Computed values

* AgNiBr4 (P2/m): r²SCAN+U+rVV10 EFG Vzz (Ag) -1.32 ×10²¹ V/m², Ag quadrupolar asymmetry parameter ηQ 0.50, EFG Vzz (Ni) -0.39 ×10²¹ V/m², Ni quadrupolar asymmetry parameter ηQ 0.99, size of the Ni NMR quadrupolar coupling CQ 1.54 MHz, highest zero-field quadrupole resonance frequency of the Ni nuclei 0.887 MHz
* a-(SnO2)0.47(ZnO)0.3(ZrO2)0.23: r²SCAN+rVV10 (remark: a learned potential made the glass) Cahill-Pohl minimum thermal conductivity at 300 K 1.0 W m-1 K-1, high-temperature amorphous limit of thermal conductivity (Cahill–Pohl) 1.1 W m-1 K-1, longitudinal wave velocity 5.43 km s⁻¹, transverse sound speed cT 2.76 km s⁻¹
* AgCuSnF6 (P-31c): r2SCAN atomic volume 14.9 Å³ per atom
* Mg1 Se2 Sn1 (P-3m1, trigonal), cell parameters taken from MgGeSe2: N12-SX computed E_gap 0.35 eV
* Zn4HgS4Te (Cm): r2SCAN E_form -0.72 eV atom⁻¹
* Al3 Fe1 Zr1 (Pnma, orthorhombic): r2SCAN average Bader volume of Zr 17.1 Å³, average Bader volume of Fe 27.8 Å³, average Bader volume of Al 12.4 Å³
* Ag2 As1 Rb1 S4 (I222, orthorhombic): r²SCANh magnetization M 0.00 μ_B/atom
* Pb6 S1 Se5 (C2/m, monoclinic), ε_biax = +1% in the (100) plane: HSE06 computed E_gap 0.72 eV